Task: estimate the r2SCAN+rVV10 with HSE06 band edges result for BiTaO4 (010) deposited on GdScO3 (110) (remark: 4f levels left out).
Answer: Ev(BiTaO4) - Ev(GdScO3) 0.52 eV and Ec(BiTaO4) - Ec(GdScO3) -1.54 eV

Q: What does r2SCAN+rVV10 with HSE06 band edges give for P2/c NiWO4(120) on Fm-3m HfO2(110)?
A: The Ev(NiWO4) - Ev(HfO2) is -0.04 eV and the Ec(NiWO4) - Ec(HfO2) is -1.59 eV.

Task: estimate the r2SCAN+rVV10 with HSE06 band edges result for ScF3 (110) deposited on Nb2O5 (001).
Answer: Ev(ScF3) - Ev(Nb2O5) -2.12 eV and Ec(ScF3) - Ec(Nb2O5) 2.56 eV

Task: estimate the r2SCAN+rVV10 with HSE06 band edges result for Y3GaO6 (110) deposited on cubic GeTe (110).
Answer: Ev(Y3GaO6) - Ev(GeTe) -3.51 eV and Ec(Y3GaO6) - Ec(GeTe) 1.64 eV

Q: What does r2SCAN+rVV10 with HSE06 band edges give for SiS2 (010) deposited on AlInP2 (001) [zincblende (100)]?
A: The Ev(SiS2) - Ev(AlInP2) is -2.38 eV and the Ec(SiS2) - Ec(AlInP2) is -0.69 eV.

Task: estimate the r2SCAN+rVV10 with HSE06 band edges result for LiO (11-20) deposited on RbIO3 (11-20), coincidence cell 2.
Answer: Ev(LiO) - Ev(RbIO3) 0.445 eV and Ec(LiO) - Ec(RbIO3) 1.22 eV

Q: What does r2SCAN+rVV10 with HSE06 band edges give for Fm-3m CeO2(110) on P-43m Cu3NbS4(110)?
A: The Ev(CeO2) - Ev(Cu3NbS4) is -2.07 eV and the Ec(CeO2) - Ec(Cu3NbS4) is -1.17 eV.

Task: estimate the r2SCAN+rVV10 with HSE06 band edges result for trigonal La2O3 (0001) deposited on Sm2O2S (0001) (remark: 4f levels left out).
Answer: Ev(La2O3) - Ev(Sm2O2S) -1.04 eV and Ec(La2O3) - Ec(Sm2O2S) 0.298 eV